{"formula": "Fe2Al5Ge3", "sg": "Cmc21", "xc": "DFT-r2SCAN", "cell volume [Å³]": 603.2, "number of formula units Z": 4}
{"formula": "Ga3AlSbAs3", "sg": "P3m1, no. 156", "xc": "DFT-PBEsol", "cell volume V [Å³]": 193.0, "number of formula units Z": 1}
{"formula": "CsRbAg2Te2 (cesium rubidium silver telluride)", "sg": "P-3m1, no. 164", "xc": "DFT-r2SCAN", "unit cell volume [Å³]": 217.0, "number of formula units Z": 1}
{"formula": "Y3PSe2", "sg": "P-3m1", "xc": "MS2", "cell volume V [Å³]": 140.0, "number of formula units Z": 1}
{"formula": "Ni-Fe-Cu compound Ni3Fe4Cu", "sg": "Cmmm, no. 65", "xc": "DFT-r2SCAN", "unit cell volume [Å³]": 180.7, "number of atoms in the cell": 16}
{"formula": "AlSiCN", "sg": "P3m1, no. 156", "xc": "DFT-PBEsol", "cell volume V (Z = 1) [Å³]": 41.68, "volume per atom [Å³]": 10.42}
{"formula": "YMn2ScO6 (yttrium manganese scandium oxide)", "sg": "P31m, no. 157", "xc": "DFT-r2SCAN", "unit cell volume [Å³]": 348.0, "number of formula units Z": 3}
{"formula": "Li2CuRuF8 (lithium copper ruthenium fluoride)", "sg": "Cmmm, no. 65", "xc": "r2SCAN+U", "unit-cell volume [Å³]": 265.0, "number of formula units Z": 2}
{"formula": "CaZn3O4 (calcium zinc oxide)", "sg": "P3m1, no. 156", "xc": "DFT-PBEsol", "volume of the conventional unit cell (16 atoms) [Å³]": 209.3, "volume per atom [Å³]": 13.08}
{"formula": "Ag3VTe4", "sg": "P-43m", "xc": "HISS", "unit-cell volume (Z = 1) [Å³]": 276.1}
{"formula": "Ga2Al5P7 (gallium aluminum phosphide)", "sg": "R3m, no. 160", "xc": "DFT-r2SCAN", "unit cell volume (hexagonal axes) [Å³]": 859.9, "number of atoms in the cell": 42}
{"formula": "ZrCo6Ge6 (zirconium cobalt germanide)", "sg": "P6/mmm, no. 191", "xc": "DFT (LDA)", "cell volume (Z = 1) [Å³]": 161.5}
{"formula": "MoSeBr", "sg": "F-43m, no. 216", "xc": "HSE06+D3", "volume of the conventional unit cell [Å³]": 991.7, "number of atoms in the cell": 48}
{"formula": "MnIrGe (manganese iridium germanide)", "sg": "P-62m, no. 189", "xc": "r2SCAN+rVV10", "volume of the conventional unit cell [Å³]": 133.8, "number of formula units Z": 3}
{"formula": "Ag5FI4", "sg": "I4/mmm, no. 139", "xc": "DFT-r2SCAN", "unit cell volume (20 atoms) [Å³]": 555.5}
{"formula": "BaCdF4", "sg": "R-3m", "xc": "WC", "unit cell volume (hexagonal axes) [Å³]": 291.4, "number of atoms in the cell": 18}
{"formula": "SnSiO3", "sg": "R3m", "xc": "DFT-HSE06", "unit cell volume (hexagonal axes, Z = 3) [Å³]": 150.4, "volume per atom [Å³]": 10.02}
{"formula": "Ni4AgGa", "sg": "Cmmm", "xc": "r2SCAN+rVV10", "cell volume V [Å³]": 142.4, "number of atoms in the cell": 12, "volume per atom [Å³]": 11.86}
{"formula": "Cr7C3 (heptachromium tricarbide)", "sg": "Pnma, no. 62", "xc": "BEEF-vdW", "unit cell volume (Z = 4) [Å³]": 376.4}
{"formula": "Cu (copper)", "xc": "GFN1-xTB (tight binding)", "volume of the conventional unit cell (4 atoms) [Å³]": 55.85, "volume per atom [Å³]": 13.96}
{"formula": "alpha-Ti", "sg": "P63/mmc", "xc": "MEAM (force field)", "conventional cell volume (2 atoms) [Å³]": 35.22, "volume per atom [Å³]": 17.61}
{"formula": "Na2AuP (sodium gold phosphide)", "sg": "Cmcm, no. 63", "xc": "PBE+D3", "volume of the unit cell (16 atoms) [Å³]": 336.9}
{"formula": "Rb3K3FeBr8 (rubidium potassium iron bromide)", "sg": "C2/m, no. 12", "xc": "r2SCAN+U+rVV10", "cell volume (30 atoms) [Å³]": 1140}
{"formula": "Ag7Cu", "sg": "Cmmm", "xc": "DFT-PBEsol", "cell volume V (16 atoms) [Å³]": 256.6}
{"formula": "Fe-Zn compound FeZn3", "sg": "Pm-3m, no. 221", "xc": "DFT-r2SCAN", "cell volume [Å³]": 52.04, "number of atoms in the cell": 4}
{"formula": "Sc4PtNi2Au", "sg": "R-3m", "xc": "DFT-r2SCAN", "unit cell volume (hexagonal axes) [Å³]": 412.2, "number of formula units Z": 3}
{"formula": "Hg5S4Te", "sg": "R3m, no. 160", "xc": "Stillinger-Weber (force field)", "unit-cell volume (hexagonal axes) [Å³]": 796.6, "number of formula units Z": 3}
{"formula": "ReB3 (rhenium triboride)", "sg": "R-3m, no. 166", "xc": "DFT-r2SCAN", "unit cell volume (hexagonal axes) [Å³]": 218.4, "number of atoms in the cell": 24, "volume per atom [Å³]": 9.101}
{"formula": "SiSSe", "sg": "Ima2, no. 46", "xc": "PET-OMat-S+D3(BJ) (machine-learned potential)", "unit cell volume [Å³]": 309.4, "number of atoms in the cell": 12}
{"formula": "SrLa2ZnO5 (strontium lanthanum zinc oxide)", "sg": "P2_1/c, no. 14", "xc": "DFT-r2SCAN", "unit-cell volume [Å³]": 533.2, "number of atoms in the cell": 36}
{"formula": "Ni-Rh compound Ni4Rh3", "sg": "I4/mmm, no. 139", "xc": "DFT-r2SCAN", "unit cell volume [Å³]": 170.4, "number of atoms in the cell": 14, "volume per atom [Å³]": 12.17}
{"formula": "GaAl5P6 (gallium aluminum phosphide)", "sg": "P3m1, no. 156", "xc": "SevenNet-0 (machine-learned potential)", "unit-cell volume (12 atoms) [Å³]": 250.2}